Simulation summary

RuCo3GeSi3 (R3); SevenNet-l3i5 (machine-learned potential); volume of the conventional unit cell (hexagonal axes, Z = 3) 284.5 Å³
Ru2Ti2C3N (Cmmm); GGA-PBEsol; cell volume V 158.1 Å³; number of formula units Z 2; volume per atom 9.883 Å³
Ga2V3NbC2 (P3m1); r²SCAN; unit cell volume 99.92 Å³; number of formula units Z 1
AlLiCs2F6 (P-3m1); HSE; unit cell volume 170.9 Å³; number of atoms in the cell 10; volume per atom 17.09 Å³
Cs2La2OSe3 (P3m1); HSE; unit cell volume (Z = 1) 251.7 Å³
Pd2YLaO5 (Pm); GGA-PBEsol; cell volume (18 atoms) 233.4 Å³; volume per atom 12.97 Å³
CoSr2F6 (Cmce); PBE+U; volume of the conventional unit cell 562.3 Å³; number of atoms in the cell 36; volume per atom 15.62 Å³
CdZnS2 (P-4m2); Stillinger-Weber (force field); conventional cell volume 88.62 Å³; number of atoms in the cell 4
FeTaAs (Pnma); GGA-PBE; conventional cell volume 168.0 Å³; number of formula units Z 4
PtZrGe (P63mc); PET-OMat-S (machine-learned potential); unit cell volume 109.1 Å³; number of atoms in the cell 6
K2Sc4SnS8 (C2/m); r²SCAN+rVV10; unit-cell volume (30 atoms) 682.8 Å³; volume per atom 22.76 Å³
AlGaSr3P4 (C2); r²SCAN+rVV10; unit cell volume (36 atoms) 887.8 Å³
Cu2LiSbS4 (Pc); GGA-PBEsol; unit-cell volume (Z = 2) 314.5 Å³
V2MgB6 (P6/mmm); r²SCAN; unit cell volume 73.44 Å³; number of atoms in the cell 9
HgNa2GeTeSSe2 (P1); GGA-PBEsol; unit cell volume (Z = 1) 212.6 Å³
AgMn3N (P-4m2); PET-OMat-S (machine-learned potential) (remark: doubtful); conventional cell volume 63.87 Å³; number of formula units Z 1
HgCd3SeS3 (Amm2); HSE; unit cell volume 424.5 Å³; number of formula units Z 2; volume per atom 26.53 Å³
CsCl2 (C2/m); GGA-PBEsol; unit cell volume 451.6 Å³; number of formula units Z 4
Co2CaGe2 (I4/mmm); LDA+U; unit-cell volume (10 atoms) 152.6 Å³
CaZr2Pd2 (I4/mmm); MS1; conventional cell volume 231.9 Å³; number of atoms in the cell 10; volume per atom 23.19 Å³
Mo3Ti (P4/nmm); r²SCAN; unit cell volume 125.3 Å³; number of atoms in the cell 8; volume per atom 15.66 Å³
Lu2Si2O7 (C2/m); GGA-PBEsol; cell volume (22 atoms) 275.1 Å³
SnPb4Se3Te2 (R-3m); GGA-PBEsol; unit-cell volume (hexagonal axes, 30 atoms) 896.1 Å³
Ca2BaP2 (P-3m1); r²SCAN+rVV10; cell volume V 152.7 Å³; number of atoms in the cell 5; volume per atom 30.54 Å³
Cu3CsS2 (C2/m); PET-OMat-S (machine-learned potential); unit cell volume 476.3 Å³; number of formula units Z 4
Cu3Au-type Au3Pd; GGA-PBE; conventional cell volume (4 atoms) 69.77 Å³
Pd2ZrY (Fm-3m); GGA-PBE; cell volume (16 atoms) 323.4 Å³; volume per atom 20.21 Å³
In2CS (R3m); r²SCAN; unit cell volume (hexagonal axes) 251.4 Å³; number of formula units Z 3; volume per atom 20.95 Å³
Y2Pd2Al (C2/c); r²SCAN; conventional cell volume (20 atoms) 417.0 Å³
cobalt chloride (P-3m1); optB88-vdW; volume of the unit cell (Z = 1) 61.16 Å³
Co2Nb2SiGe (P-4m2); GGA-PBEsol; unit cell volume (6 atoms) 88.08 Å³
AgLiC2N2 (R-3m); PET-MAD-S 1.6 (machine-learned potential); unit cell volume (hexagonal axes) 257.0 Å³; number of formula units Z 3